crystal & space group & theory & remark & result \\
\hline
cubic ZrPdCuZn & F$\bar{4}$3m & DFT (r2SCAN) & - & stiffness coefficient c$_{11}$ 169 GPa; stiffness coefficient c$_{12}$ 132 GPa; stiffness coefficient c$_{44}$ 20.8 GPa \\
Re2SeS3 & P-1 & r2SCAN+rVV10 & - & stiffness coefficient c$_{24}$ -0.6 GPa; stiffness coefficient c$_{25}$ 0.0 GPa; stiffness coefficient c$_{26}$ 3.6 GPa; stiffness coefficient c$_{34}$ 0.5 GPa; stiffness coefficient c$_{35}$ -0.2 GPa; stiffness coefficient c$_{36}$ -0.1 GPa \\
PtInF6 & C2/m & r2SCAN+rVV10 & elastically unstable & stiffness coefficient c$_{46}$ 4.7 GPa \\
tetragonal Sc$_4$HfIr$_5$ & P4/mmm & DFT (r2SCAN) & - & stiffness coefficient c$_{11}$ 299 GPa; stiffness coefficient c$_{12}$ 95.8 GPa; stiffness coefficient c$_{13}$ 145 GPa; stiffness coefficient c$_{33}$ 268 GPa; stiffness coefficient c$_{44}$ 85.7 GPa; stiffness coefficient c$_{66}$ 79.0 GPa \\
monoclinic Ca$_2$LaIrO$_6$ & P2$_1$/c & DFT (r2SCAN) & - & stiffness coefficient c$_{46}$ 2.7 GPa \\
tetragonal Zr$_2$TiPd$_4$Sb$_4$ & I$\bar{4}$2m & DFT (r2SCAN) & - & stiffness coefficient c$_{11}$ 159 GPa; stiffness coefficient c$_{12}$ 90.8 GPa; stiffness coefficient c$_{13}$ 88.6 GPa; stiffness coefficient c$_{33}$ 163 GPa; stiffness coefficient c$_{44}$ 49.6 GPa; stiffness coefficient c$_{66}$ 57.2 GPa \\
monoclinic C$_{11}$H$_{14}$BrKN$_4$O$_2$Pt & C2/m & r2SCAN+rVV10 & elastically unstable & stiffness coefficient c$_{11}$ 37.1 GPa; stiffness coefficient c$_{12}$ 7.2 GPa; stiffness coefficient c$_{13}$ 12.9 GPa; stiffness coefficient c$_{22}$ 31.8 GPa; stiffness coefficient c$_{23}$ 10.3 GPa; stiffness coefficient c$_{33}$ 15.6 GPa \\
triclinic C$_8$H$_9$NO$_3$ & P$\bar{1}$ & r2SCAN+rVV10 & - & stiffness coefficient c$_{44}$ 5.3 GPa; stiffness coefficient c$_{55}$ 19.5 GPa; stiffness coefficient c$_{66}$ 9.0 GPa; stiffness coefficient c$_{14}$ 0.4 GPa; stiffness coefficient c$_{15}$ -14.4 GPa; stiffness coefficient c$_{16}$ -5.0 GPa \\
bcc Sn & Im-3m & DFT (r2SCAN) & elastically unstable & stiffness coefficient c$_{11}$ 44.5 GPa; stiffness coefficient c$_{12}$ 57.6 GPa; stiffness coefficient c$_{44}$ 17.5 GPa \\
orthorhombic Hf$_4$CoRu$_3$ & Pmmm & DFT (r2SCAN) & - & stiffness coefficient c$_{44}$ 87.6 GPa; stiffness coefficient c$_{55}$ 84.5 GPa; stiffness coefficient c$_{66}$ 85.2 GPa \\
orthorhombic VFeIrPt & Pmmm & DFT (r2SCAN) & - & stiffness coefficient c$_{11}$ 384 GPa; stiffness coefficient c$_{12}$ 173 GPa; stiffness coefficient c$_{13}$ 168 GPa; stiffness coefficient c$_{22}$ 354 GPa; stiffness coefficient c$_{23}$ 185 GPa; stiffness coefficient c$_{33}$ 349 GPa \\
MgW2O6 & Pmn21 & r2SCAN+U & - & stiffness coefficient c$_{44}$ 120 GPa; stiffness coefficient c$_{55}$ 58.4 GPa; stiffness coefficient c$_{66}$ 62.9 GPa \\
tetragonal Nb$_2$VAu$_2$ & I4/mmm & DFT (r2SCAN) & - & stiffness coefficient c$_{11}$ 245 GPa; stiffness coefficient c$_{12}$ 164 GPa; stiffness coefficient c$_{13}$ 160 GPa; stiffness coefficient c$_{33}$ 242 GPa; stiffness coefficient c$_{44}$ 27.5 GPa; stiffness coefficient c$_{66}$ 86.5 GPa \\
C4H12Cu3Mo2N2O10 & P-1 & r2SCAN+U+rVV10 & - & stiffness coefficient c$_{45}$ -8.2 GPa; stiffness coefficient c$_{46}$ 5.4 GPa; stiffness coefficient c$_{56}$ -2.1 GPa \\
orthorhombic NaLiGe$_4$O$_9$ & Pca2$_1$ & DFT (r2SCAN) & - & stiffness coefficient c$_{44}$ 54.4 GPa; stiffness coefficient c$_{55}$ 45.9 GPa; stiffness coefficient c$_{66}$ 54.3 GPa \\
orthorhombic NiRu$_5$ & Amm2 & DFT (r2SCAN) & - & stiffness coefficient c$_{44}$ 172 GPa; stiffness coefficient c$_{55}$ 131 GPa; stiffness coefficient c$_{66}$ 143 GPa \\
Ag2HgSnSe2S2 & Fmm2 & r2SCAN+rVV10 & - & stiffness coefficient c$_{11}$ 70.5 GPa; stiffness coefficient c$_{12}$ 32.8 GPa; stiffness coefficient c$_{13}$ 46.7 GPa; stiffness coefficient c$_{22}$ 74.2 GPa; stiffness coefficient c$_{23}$ 49.0 GPa; stiffness coefficient c$_{33}$ 67.9 GPa \\
Ca2Y & Cmcm & DFT (r2SCAN) & - & stiffness coefficient c$_{44}$ 13.1 GPa; stiffness coefficient c$_{55}$ 13.6 GPa; stiffness coefficient c$_{66}$ 8.8 GPa \\
orthorhombic YZr$_2$NiCu$_2$Al$_3$ & Amm2 & DFT (r2SCAN) & - & stiffness coefficient c$_{44}$ 59.7 GPa; stiffness coefficient c$_{55}$ 98.2 GPa; stiffness coefficient c$_{66}$ 81.2 GPa \\
ZnGeP2 & P-4m2 & DFT (r2SCAN) & - & stiffness coefficient c$_{11}$ 169 GPa; stiffness coefficient c$_{12}$ 25.5 GPa; stiffness coefficient c$_{13}$ 59.1 GPa; stiffness coefficient c$_{33}$ 138 GPa; stiffness coefficient c$_{44}$ 69.6 GPa; stiffness coefficient c$_{66}$ 37.5 GPa \\
La2RuZn6 & C2/m & DFT (r2SCAN) & - & stiffness coefficient c$_{46}$ 8.9 GPa \\
triclinic Ce$_2$Te$_4$O$_{11}$Cl$_2$ & P$\bar{1}$ & DFT (r2SCAN) & - & stiffness coefficient c$_{24}$ 5.1 GPa; stiffness coefficient c$_{25}$ 5.4 GPa; stiffness coefficient c$_{26}$ -3.0 GPa; stiffness coefficient c$_{34}$ 5.3 GPa; stiffness coefficient c$_{35}$ -1.2 GPa; stiffness coefficient c$_{36}$ -3.1 GPa \\
TiAg4 & I4/m & DFT (r2SCAN) & - & stiffness coefficient c$_{16}$ -12.2 GPa \\
tetragonal Pr$_2$Fe$_2$O$_3$Se$_2$ & I4/mmm & DFT (r2SCAN) & - & stiffness coefficient c$_{11}$ 191 GPa; stiffness coefficient c$_{12}$ 82.0 GPa; stiffness coefficient c$_{13}$ 56.3 GPa; stiffness coefficient c$_{33}$ 93.3 GPa; stiffness coefficient c$_{44}$ 41.7 GPa; stiffness coefficient c$_{66}$ 65.3 GPa \\
NaH2PO4·H2O & Pna21 & DFT (r2SCAN) & - & stiffness coefficient c$_{11}$ 64.8 GPa; stiffness coefficient c$_{12}$ 27.3 GPa; stiffness coefficient c$_{13}$ 20.1 GPa; stiffness coefficient c$_{22}$ 68.3 GPa; stiffness coefficient c$_{23}$ 23.5 GPa; stiffness coefficient c$_{33}$ 48.0 GPa \\
rhombohedral Ca$_3$Au$_2$ & R$\bar{3}$ & DFT (r2SCAN) & - & stiffness coefficient c$_{15}$ -1.0 GPa \\
orthorhombic Y$_3$Au$_4$Si$_4$ & Immm & DFT (r2SCAN) & - & stiffness coefficient c$_{44}$ 72.0 GPa; stiffness coefficient c$_{55}$ 58.8 GPa; stiffness coefficient c$_{66}$ 47.9 GPa \\
Au8Zn2Ga & C2/m & DFT (r2SCAN) & - & stiffness coefficient c$_{44}$ 38.9 GPa; stiffness coefficient c$_{55}$ 12.1 GPa; stiffness coefficient c$_{66}$ 25.4 GPa; stiffness coefficient c$_{15}$ -10.8 GPa; stiffness coefficient c$_{25}$ -0.2 GPa; stiffness coefficient c$_{35}$ -5.8 GPa \\
triclinic C$_6$H$_{12}$CaO$_{12}$S$_2$ & P$\bar{1}$ & r2SCAN+rVV10 & - & stiffness coefficient c$_{45}$ -1.4 GPa; stiffness coefficient c$_{46}$ 3.8 GPa; stiffness coefficient c$_{56}$ -1.1 GPa \\
monoclinic ordered La$_3$GeTe$_{1.5}$S$_{0.5}$ & C2/m & r2SCAN+rVV10 & - & stiffness coefficient c$_{11}$ 143 GPa; stiffness coefficient c$_{12}$ 20.4 GPa; stiffness coefficient c$_{13}$ 26.1 GPa; stiffness coefficient c$_{22}$ 108 GPa; stiffness coefficient c$_{23}$ 59.8 GPa; stiffness coefficient c$_{33}$ 101 GPa \\
triclinic C$_7$H$_8$N$_2$O$_3$S & P$\bar{1}$ & r2SCAN+rVV10 & - & stiffness coefficient c$_{45}$ -0.3 GPa; stiffness coefficient c$_{46}$ 3.9 GPa; stiffness coefficient c$_{56}$ -1.0 GPa \\
triclinic Ti$_4$VO$_8$ & P1 & r2SCAN+U & - & stiffness coefficient c$_{45}$ 0.3 GPa; stiffness coefficient c$_{46}$ 16.5 GPa; stiffness coefficient c$_{56}$ -8.4 GPa \\